Calculated properties

crystal; space group; functional; result
Na3Mn3USe8; R-3m; r2SCAN; "cell volume (hexagonal axes) 1068 Å³; number of atoms in the cell 45; volume per atom 23.74 Å³"
B2 CaPd; -; PET-OMAD-S (machine-learned potential); "cell volume V 41.68 Å³; number of atoms in the cell 2"